DFT results

Q: What does r²SCAN give for La4MgZn2Al (R-3m, No. 166)?
A: The reflectivity for light of wavelength 450 nm is 57 %, the reflectivity for light of wavelength 550 nm is 63 %, the reflectivity for light of wavelength 633 nm is 59 % and the reflectivity for light of wavelength 650 nm is 59 %.

Q: What does r²SCAN give for InGaTe2 (P63mc, No. 186)?
A: The E_f is -0.44 eV atom⁻¹.

Q: What does r²SCAN give for Sr2Ir4SnAs3 (P-4m2, No. 115)?
A: The 4s-projected electron count per As site in the occupied bands is 1.6, the barycentre of the filled part of the As 4s band referenced to the Fermi energy is -12.27 eV, the 4p-projected electron count per As site in the occupied bands is 3.6 and the barycentre of the filled part of the As 4p band referenced to the Fermi energy is -4.81 eV.

Task: estimate the r²SCAN result for HfGe2N4 (P4122, No. 91).
Answer: E_f -0.52 eV atom⁻¹

Task: estimate the r²SCAN+rVV10 with HSE06 band edges result for Fm-3m Li2O(111) on Pmc21 InGaN2(010) [wurtzite (10-10)].
Answer: valence band discontinuity ΔEv (positive if higher in Li2O) -1.45 eV and conduction band discontinuity ΔEc (positive if higher in Li2O) 3.62 eV

Q: What does r²SCAN give for Zr6FeZn (I4/mmm, No. 139)?
A: The ρλ figure of merit along the worst transport axis is 36.6 ×10⁻¹⁶ Ω m².

Task: estimate the HSE06 result for the (1 0 0) face of Ba2HgPSb (P21/m, No. 11) (7.6 Å thick film).
Answer: calculated bandgap energy 0.92 eV

Task: estimate the HSE06 result for GaSeS (P1).
Answer: calculated direct gap Eg,dir 1.877 eV

Task: estimate the r²SCAN result for Sc2VC3 (Pbam, No. 55).
Answer: ρλ figure of merit along the worst transport axis 36.3 ×10⁻¹⁶ Ω m²

Q: What does HSE06 give for KNdTe4 (P4/nbm, No. 125) (remark: 4f levels left out)?
A: The calculated min. direct gap is 1.57 eV, the calculated band gap including spin-orbit coupling is 0.72 eV and the calculated spin-orbit-corrected direct band-gap energy is 1.50 eV.

Task: estimate the r²SCAN+rVV10 result for C10H22Cl4N2Pd (P21/c).
Answer: 2p-projected electron count per C site in the occupied bands 3.0, centre of gravity of the occupied C 2p states with respect to the top of the valence band -5.15 eV, 3p-projected electron count per Cl site in the occupied bands 5.5 and centre of gravity of the occupied Cl 3p states with respect to the top of the valence band -2.07 eV

Q: What does r²SCAN give for Mg3Pd2Cu (Cmmm, No. 65)?
A: The ħω_p (intraband, unscreened) is 7.45 eV, the smallest principal value of unscreened ħω_p is 6.73 eV, the lowest volume plasmon energy Ep is 11.83 eV, the localised surface plasmon Q factor (−ε1/ε2) for 633 nm light is 2.1, the solar energy absorption of an opaque layer is 20 % and the visible light transmittance of a 10 nm film is 44 %.

Q: What does r²SCAN+rVV10 give for the (12-31) surface of TlNb6Te3S5 (P-6)?
A: The specific surface energy is 1.02 J/m2.

Q: What does r²SCAN give for Y2ZrCo9 (R-3m, No. 166)?
A: The E_f is -0.07 eV atom⁻¹.

Q: What does r²SCAN shifted to the HSE06 gap give for Na2MgPt2O6 (C2/m, No. 12)?
A: The refractive index at 589 nm normal to the ab plane is 1.99, the refractive index nb at 589 nm is 2.28 and the real part of the refractive index for E ∥ a at 589 nm is 2.29.

Task: estimate the r²SCAN result for Ti2InN (R3m, No. 160).
Answer: min. optical phonon freq. at Γ (imag. as negative) 96.05 cm^-1

Q: What does r²SCAN give for Rb2CeNpN4 (P2/m, No. 10)?
A: The energy above hull (E_hull) is 0.0 meV atom⁻¹, the crystal binding energy relative to isolated atoms is 4.65 eV atom⁻¹, the theoretical density is 6.85 g/cm^3 and the ΔEf with SOC is -1.054 eV atom⁻¹.

Task: estimate the GGA-PBEsol result for CaIn2S3O (Cm, No. 8).
Answer: calculated bandgap energy 1.51 eV

Task: estimate the r²SCAN result for MgHfNiCu (F-43m, No. 216) (remark: metallic, and in good metals electrons carry most of the heat).
Answer: bulk/shear modulus ratio 2.28, longitudinal speed of sound 4.74 km s⁻¹, shear wave velocity 2.49 km s⁻¹, mean sound velocity vm 2.79 km s⁻¹, TD 335 K and theoretical minimum κL 0.88 W/m·K

Q: What does r²SCAN give for HfMn2Al10 (Cmcm, No. 63)?
A: The mean Bader charge on hafnium atoms is 1.33 e and the mean Bader charge on aluminum atoms is 0.48 e.

Q: What does r²SCAN+rVV10 give for BaYbCdSb2 (Cmc21, No. 36)?
A: The calculated band gap including spin-orbit coupling is 0.00 eV.

Task: estimate the r²SCAN+U result for Bi4Mn6O19 (I23).
Answer: volume dependence of the magnetic moment, ∂ln m/∂ln V 0.44 and bulk modulus 128 GPa

Q: What does PET-OMat-S (machine-learned potential) give for Sc5HfAu4 (P4/mmm)?
A: The E_f is -0.64 eV atom⁻¹.

Task: estimate the r²SCAN result for Sr2AlTiS5 (Cmc21, No. 36).
Answer: avg. Bader vol. (Sr) 18.3 Å3, avg. Bader vol. (Al) 5.1 Å3, avg. Bader vol. (Ti) 10.4 Å3 and avg. Bader vol. (S) 29.7 Å3